DFT results

1. TaNbNi₁₄ [P4/mmm]: r2SCAN net spin moment (with spin-orbit coupling) 4.63 μB per formula unit
2. BaCuSbSe₃ [Pbam]: r²SCAN+SOC valence spin splitting 0.00 meV, valence spin splitting coefficient α 0.00 eV Å, conduction spin splitting 0.00 meV, conduction spin splitting coefficient α 0.00 eV Å
3. IrCu4Ag [P3m1]: WC (remark: doubtful: the average over energy may be far from the value at the Fermi level itself, and can even change the other way) density of states within about 0.2 eV of the Fermi level 0.536 states/eV per atom
4. NdTe3 [Cmcm]: HSE06 (remark: 4f levels left out) calculated band gap 0.0 eV
5. W₂MnSe₄Te₂ [P3m1]: HSE06 (remark: not the ground state) net moment 0.4 μB per atom
6. Fr₂RaP₂O₆ [R3̄m]: r2SCAN nearest neighbours (P–O) 1.54 Å, nearest neighbours (Ra–O) 2.74 Å, nearest neighbours (Fr–O) 3.28 Å
7. HfTcFeSb [F4̄3m]: r2SCAN mean Bader basin volume (Hf) 12.8 Å³, mean Bader basin volume (Tc) 17.9 Å³, mean Bader basin volume (Fe) 13.5 Å³, mean Bader basin volume (Sb) 18.7 Å³
8. YZnSn [P6₃/mmc], (0001)-oriented surface: r2SCAN surface energy 1.3 J/m²
9. Ba₄LuRe₂O₁₂ [R3̄m]: r2SCAN states at the Fermi level 0.27 per eV per atom
10. Ag₂GeSbTe₄ [P2/m]: r²SCAN+rVV10 reflectance (450 nm) 71 %, reflectance (550 nm) 64 %, reflectance (633 nm) 58 %, reflectance (650 nm) 57 %
11. gamma-SeO₂ [Pmc2₁]: r²SCAN and r²SCAN+rVV10 (remark: signs depend on the cell's orientation) electrons' part of the Pockels coefficient (r51) 1.54 pm/V, electrons' part of the Pockels coefficient (r33) 2.30 pm/V, electrons' part of the Pockels coefficient (r13) 1.10 pm/V, electrons' part of the Pockels coefficient (r42) 0.47 pm/V, electrons' part of the Pockels coefficient (r23) 0.40 pm/V
12. NbNiGe [Pnma]: r2SCAN highest mode slope 3.0 cm-1/GPa, highest mode Gruneisen parameter 1.98, least Gruneisen parameter of modes from 50 cm-1 0.9, bulk modulus 203 GPa
13. C₈H₁₂O₆P₂ [P2₁/c]: r²SCAN+rVV10 distance to the next valence band 0.00 eV
14. double perovskite Ca₂LaRuO₆: r2SCAN bulk modulus 133 GPa
15. FePt₁₂Al₃ [P4/mmm]: r2SCAN sizes of spin moments (with spin-orbit coupling, Fe) 3.60 μB
16. ZrTaZn [Imma]: r2SCAN calculated band gap 0.0 eV